| Formula | Space group | experiment | Functional | Remark | Result |
|---|---|---|---|---|---|
| SbAsO4 | P21/m | - | HSE06 | - | computed lowest direct bandgap 4.91 eV; computed band gap in the presence of spin-orbit coupling 4.65 eV; computed direct gap Eg,dir with spin-orbit coupling included 4.87 eV |
| ilmenite-type ZnGeO3 | - | - | r2SCAN+rVV10 | - | computed lowest direct bandgap 3.39 eV |
| zircon (ZrSiO4) | - | band gap 6.5 eV (body-centred tetragonal, approximate), density 4.7 g/cm³ (α) | r2SCAN0 | - | computed lowest direct bandgap 8.03 eV; computed band gap in the presence of spin-orbit coupling 7.73 eV; density 4.71 g/cc |
| CuCoBrCl3 | #1 | - | HSE06 | - | computed lowest direct bandgap 2.22 eV |
| LiGeBO4 | #82 | - | HSE06 | - | computed lowest direct bandgap 7.11 eV; computed band gap in the presence of spin-orbit coupling 6.81 eV; density 3.66 g/cc; decomposition energy (negative if stable) -26 meV atom⁻¹ |
| K2Ag2PuS4 | #12 | - | HSE06 | - | computed lowest direct bandgap 1.35 eV |
| NiTiMoO6 | #60 | - | r2SCAN | - | computed lowest direct bandgap 1.99 eV |
| SrYAuTe2Se | Cmcm | - | HSE06 | - | computed lowest direct bandgap 1.47 eV; computed band gap in the presence of spin-orbit coupling 1.25 eV; computed direct gap Eg,dir with spin-orbit coupling included 1.32 eV |
| FeAlO4 | #109 | - | HSE06 | - | computed lowest direct bandgap 0.51 eV |
| Bi2CoRhO6 | #14 | - | HSE06 | - | computed lowest direct bandgap 0.56 eV |
| NiPS | #60 | - | r2SCAN+rVV10 | - | computed lowest direct bandgap 0.72 eV |
| KLiNb2O4 | #164 | - | HSE06 | - | computed lowest direct bandgap 2.33 eV |
| C7H3NO4Pb | #14 | - | HSE06 | - | computed lowest direct bandgap 3.90 eV; computed band gap in the presence of spin-orbit coupling 3.85 eV; computed direct gap Eg,dir with spin-orbit coupling included 3.85 eV |
| Ca3Pa2MgP6 | #12 | - | r2SCAN | - | computed lowest direct bandgap 1.28 eV; computed band gap in the presence of spin-orbit coupling 1.19 eV |
| Tl2Ni3PdSe6 | #164 | - | HSE06 | - | computed lowest direct bandgap 0.75 eV; computed band gap in the presence of spin-orbit coupling 0.59 eV; computed direct gap Eg,dir with spin-orbit coupling included 0.69 eV |
| Na6Be8O11 | #2 | - | HSE06 | - | computed lowest direct bandgap 5.39 eV; computed band gap in the presence of spin-orbit coupling 5.35 eV |
| Be3SiB2 | #206 | - | HSE06 | - | computed lowest direct bandgap 0.49 eV |
| Ba2GeTe4 | #40 | - | HSE06 | - | computed lowest direct bandgap 1.61 eV; density 5.09 g/cc; decomposition energy (negative if stable) 17 meV atom⁻¹ |
| tetragonal scheelite BiVO4 | - | - | r2SCANh | - | computed lowest direct bandgap 3.25 eV |
| GaPCl | #166 | - | HSE06 | - | computed lowest direct bandgap 1.72 eV; computed band gap in the presence of spin-orbit coupling 1.69 eV |
| LiGaTeS | #33 | - | HSE06 | - | computed lowest direct bandgap 3.10 eV |
| Cs3ZrOF5 | I4mm | - | r2SCAN | - | computed lowest direct bandgap 5.02 eV |
| Cu2SnS3 | #36 | - | HSE06 | - | computed lowest direct bandgap 0.70 eV; computed band gap in the presence of spin-orbit coupling 0.70 eV; computed direct gap Eg,dir with spin-orbit coupling included 0.70 eV |
| AgCu3O4 | P42/m | - | HSE06 | - | computed lowest direct bandgap 1.70 eV |
| Cs2TmLuO4 | P-3m1 | - | HSE06 | 4f levels left out | computed lowest direct bandgap 4.43 eV |
| CsLiSO4 | #62 | - | HSE06 | - | computed lowest direct bandgap 7.13 eV; computed band gap in the presence of spin-orbit coupling 7.13 eV |
| ZnSnSbP | I212121 | - | GW (G₀W₀@HSE06) | - | computed lowest direct bandgap 0.65 eV; quasiparticle residue at the top of the valence band 0.76; quasiparticle renormalization factor Z at the CBM 0.76; computed band gap in the presence of spin-orbit coupling 0.55 eV; computed direct gap Eg,dir with spin-orbit coupling included 0.55 eV |
| Na2LiScCl6 | #146 | - | r2SCAN | - | computed lowest direct bandgap 4.52 eV |
| C5H5ClN2 | #14 | - | r2SCAN+rVV10 | - | computed lowest direct bandgap 3.17 eV |
| Na4Co7(PO4)6 | Cm | - | HSE06 | - | computed lowest direct bandgap 4.10 eV |
| Tl2PbMgO6 | R3 | - | HSE06 | - | computed lowest direct bandgap 1.31 eV; computed band gap in the presence of spin-orbit coupling 1.27 eV; computed direct gap Eg,dir with spin-orbit coupling included 1.29 eV |
| Mn3GeCl8 | #166 | - | HSE06 | - | computed lowest direct bandgap 4.48 eV |